When AsSe₂ in C2 is calculated with an optimally tuned hybrid (PBE-based), the SR exact-exchange weight from optimal tuning is 25.8 % and the second central moment of the Wannier function used in the tuning procedure is 2.49 Å².
When HfRbF₅ in Cmce is calculated with an optimally tuned hybrid (PBE-based), the SR exact-exchange weight from optimal tuning is 43.8 % and the second central moment of the Wannier function used in the tuning procedure is 0.66 Å².
We ran an optimally tuned hybrid (PBE-based) on GaYBa₂Te₅ in Cmc2₁ and found that its SR exact-exchange weight from optimal tuning is 41.4 % and its second central moment of the Wannier function used in the tuning procedure is 3.54 Å².